DFT (r2SCAN) run on Sc6Ru7Al16 in #225 finished: bulk modulus K = 140 GPa
DFT (r2SCAN) run on BaAg3 in #166 finished: bulk modulus K = 42 GPa
DFT (r2SCAN) run on Ni3In4 in #12 finished: bulk modulus K = 89 GPa
DFT (PBEsol) run on ordered CdSe0.25Te0.75 in #156, in the Cd4STe3 lattice finished: bulk modulus K = 49 GPa
PET-MAD-S 1.6 (machine-learned potential) run on WRh3 in #139 finished: bulk modulus K = 251 GPa
DFT (PBEsol) run on ordered In0.5Al0.5BP2 in #6 finished: bulk modulus K = 96 GPa
DFT (PBEsol) run on RuZn2Ga in #194 finished: bulk modulus K = 136 GPa
r²SCAN+rVV10 run on CaMgPd in #62 finished: bulk modulus K = 56 GPa
PET-OMat-S (machine-learned potential) run on Ti4Ni3 in P6/mmm finished: bulk modulus K = 139 GPa
DFT (r2SCAN) run on Hf12Re3Ir49 in #139 finished: bulk modulus K = 317 GPa
DFT (r2SCAN) run on Mn4RhS8 in #12 finished: bulk modulus K = 59 GPa
DFT (r2SCAN) run on Sr4Ta25O40 in P2/m finished: bulk modulus K = 200 GPa
SevenNet-l3i5 (machine-learned potential) run on NiAg4 in #71, in the AuAg4 lattice finished: bulk modulus K = 78 GPa
PET-OMat-S (machine-learned potential) run on In3Ga2AlAs6 in #5 finished: bulk modulus K = 53 GPa
DFT (r2SCAN) run on Mn2Si3 in #116 finished: bulk modulus K = 164 GPa
PET-OMat-S (machine-learned potential) run on ScMoFe4 in #216 finished: bulk modulus K = 112 GPa